Simulation summary

Calculations on CaHfNbIr2 in I-4m2 with r2SCAN meta-GGA yield a principal EFG component V$_{zz}$ at the Nb site of 7.74 ×10²¹ V/m², an asymmetry parameter η of the Nb EFG tensor of 0.00, a Nb quadrupolar coupling constant C$_{Q}$ (absolute value) of 59.9 MHz and a maximum niobium nuclear quadrupole resonance (NQR) frequency of 9.99 MHz.